Calculated properties

Within the study of adsorption in HSE06 (starting from r²SCAN's structures), the (001) surface of Ca3Al2O6 in I4/mmm (slab: large) (remark: at this coverage) is found to have a F adsorption energy (HSE06) of 1.377 eV.